Simulation summary

orthorhombic ZrCuPdAu [Pmmm] by r²SCAN+SOC -> volume of the conventional unit cell (4 atoms) 66.05 Å³
cubic BAs [F-43m] by GFN1-xTB (tight binding) -> unit cell volume (Z = 4) 104.5 Å³